First-principles data

r2SCAN+U shifted to the HSE06 gap predicts that Sr2FeOsO6 (space group Fm-3m) has a static refractive index n(0) of 2.48, an ε_inf of 6.14, an index of refraction at 589 nm of 3.06, a threshold energy for direct absorption of 1 per micrometer of 2.19 eV, a computed absorption onset relative to the band gap of 0.40 eV and a threshold energy for direct absorption of 10 per micrometer of 2.31 eV. r2SCAN+U predicts that Na3WF8 (space group C2/c) has an effective mass of electrons of 11.00 m₀. r2SCAN+rVV10 gives CaZrSb (space group I4/mmm) a density of states at the Fermi level of 0.77 per eV per atom. r2SCAN+rVV10 predicts that FrBrCl3 (space group P1) has a per-atom electron population of the occupied Br(4p) states of 4.9, an occupied Br 4p band centre relative to the VBM of -2.00 eV, a per-atom electron population of the occupied Cl(3p) states of 5.3 and an occupied Cl 3p band centre relative to the VBM of -1.78 eV. r2SCAN+rVV10 predicts that C16H10Fe4O12S4 (space group P-1) has a CB effective mass m_e* at 20° from the a* direction of 13 m₀ and a m_e* (12° from [01−1]) of 21 m₀. HSE06 gives Li4Fe3TeO12 (space group P2) a computed bandgap energy of 1.6 eV. Boltzmann equation in r2SCAN gives PbTe2 (space group Pa-3) (temperature: 300) a κ_l,avg (300 K, phonon BTE, r2SCAN) of 0.41 W/(m K), a lattice thermal conductivity along the least conductive direction at 300 K (BTE, r2SCAN) of 0.41 W/(m K), a ratio of largest to smallest principal lattice thermal conductivity at 300 K from the phonon Boltzmann equation at the r²SCAN level of 1.00 and a r2SCAN average phonon linewidth-to-frequency ratio at 300 K of 7.2 %. HSE06 predicts that the (021) CsTmCdTe3 surface (space group Cmcm) (top layer a half-occupied layer of Tm, then Te, from the bulk band edges) (remark: 4f levels left out) has a conduction band minimum below the vacuum level of 2.1 eV. r²SCAN predicts that a sheet of SnZnS2 (two layers, turned 180°, S over a hollow) has a computed bandgap energy of 0.0 eV. r²SCAN gives ThCr2Si2-type TbIr2Si2 a phonon energy at which the cumulative resistivity at 77 K reaches 50% of its total of 13 meV. LDA predicts that TaGaB (space group P21/m) has an atomic volume of 12 A^3/atom. r²SCAN predicts that La2MnSi2 (space group C2/m) has an elastic modulus c46 of 4.8 GPa. r²SCAN predicts that Sc2RhIr (space group P4/mmm) has a DOS at the Fermi level (SOC included) of 0.24 per eV per atom and a spin-orbit-corrected cohesive energy E_coh of 6.01 eV/atom. HSE06 predicts that W vacancy in WO3 (space group Pbcm) (remark: The perfect crystal gains by a distortion that a defect or a carrier set off in the larger supercell, so it is probably unstable at 0 K, and these numbers are for the undistorted form) has a (2+/+) double donor level above the valence band of 0.62 eV, a (2+/+) double donor level below the conduction band of 2.20 eV, a (−/2−) double acceptor level above the valence band of 1.67 eV, a (−/2−) double acceptor level below the conduction band of 1.15 eV, a (2−/6−) transition level above the valence band of 2.18 eV and a (2−/6−) transition level below the conduction band of 0.64 eV. r²SCAN gives amorphous W50Ni25P25 (remark: a learned potential made the glass) a harmonic heat capacity at 500 K of 0.211 J/(g K) and a harmonic heat capacity at 600 K of 0.213 J/(g K). r²SCAN predicts that Li8SF6 (space group R-3) (remark: doubtful) has a directionally averaged hole effective mass (harmonic mean) of 6.378 m₀. r2SCAN+rVV10 gives SnSb2Se3S (space group Pmc21) a density of 5.51 g cm⁻³, a signed distance to the hull of all other phases (positive above) of 14 meV per atom and a cohesive energy of 3.23 eV/atom. HSE06 predicts that the (100) Cu2HgSiTe2Se2 surface (space group C2) (top layer a half-occupied layer of Cu, then Te, from the bulk band edges) has a conduction band minimum below the vacuum level of 4.1 eV. r²SCAN predicts that Na3MnOS3 (space group Cmc21) has a convex hull distance ΔE_hull of 129 meV per atom, a cohesive energy of 3.50 eV/atom and a density of 2.37 g cm⁻³. r2SCAN with HSE06 band edges predicts that Hf on Sr's site in cubic SrTiO3 (space group Pm-3m) (in the growth that favours it most) (remark: further charges may be stable; The perfect crystal gains by a distortion that a defect or a carrier set off in another calculation, so it is probably unstable at 0 K, and these numbers are for the undistorted form) has a defect formation enthalpy with the Fermi energy at midgap of -1.97 eV. r²SCAN gives Ni12CuZn3 (space group P4/mmm) a mean Ni Bader volume of 11.1 Å3, a mean Cu Bader volume of 10.5 Å3 and a mean Zn Bader volume of 10.4 Å3. r²SCAN gives Zr4ZnSn (space group P4/mcc) a real part of the dielectric function at 633 nm of 2.2 and an optical dielectric constant (imaginary part, 633 nm) of 18. r²SCAN gives LaScPt2Zn (space group I-4m2) an unscreened free-carrier plasma energy ħω_p of 3.78 eV, a smallest principal Drude plasma energy ħω_p of 3.49 eV, a lowest volume plasmon energy E_p of 11.95 eV, a localized surface plasmon resonance quality factor −ε_1/ε_2 at 633 nm of 0.19, an α_s (opaque sample) of 43 % and a T_vis of a 10 nm film of 41 %. r2SCAN shifted to the HSE06 gap predicts that RbCu(SeO4)2 (space group C2/m) has a computed absorption onset relative to the band gap of 0.26 eV, a threshold energy for direct absorption of 10 per micrometer of 2.48 eV, a direct absorption coefficient at 589 nm of 0.00 per μm and a photovoltaic efficiency limit of a 0.5 μm film from direct optical transitions of 13.9 %. r²SCAN gives the (001) surface of Ti3WB4 (space group Pm) (ending in Ti over B, B, Ti and W and, on the other side, ending in Ti over B, B and W) a mean specific surface energy of 3.96 J m⁻² and a mean tensile surface stress τ (in-plane average) of 1.3 N/m. r2SCAN+U predicts that KCuCrF6 (space group Pnma) has a ⟨q_Bader⟩(K) of 0.92 e, a ⟨q_Bader⟩(Cu) of 1.46 e, a ⟨q_Bader⟩(Cr) of 2.06 e and a ⟨q_Bader⟩(F) of -0.74 e. r²SCAN predicts that Ag4CuF5 (space group I4/m) has a magnetic moment of 0.0 μB per atom. r2SCAN+rVV10 with HSE06 band edges gives GaAs (110) deposited on RuIn3 (101) a barrier height for holes going from GaAs to RuIn3 of -0.233 eV and a barrier height for electrons going from RuIn3 to GaAs of 0.513 eV. r²SCAN gives SrRh4Ge6 (space group I-42m) a worst-axis resistivity scaling figure of merit ρ_0 × λ of 142 ×10⁻¹⁶ Ω m². r2SCAN+rVV10 predicts that Ca2Bi (space group I4/mmm) has a mean phonon frequency ⟨ω⟩ for Ca atoms of 147 1/cm and a mean phonon frequency ⟨ω⟩ for Bi atoms of 68 1/cm. r²SCAN gives SrPdPt2Ge2 (space group P-3m1) a mean Sr Bader volume of 18.9 Å3, a mean Pd Bader volume of 15.8 Å3, a mean Pt Bader volume of 23.9 Å3 and a mean Ge Bader volume of 16.8 Å3. r²SCAN predicts that Sc5Ni4Ag (space group P4/mmm) has a wavelength of the dip in R(λ) of 540 nm and a dip reflectivity R_dip of 32 %.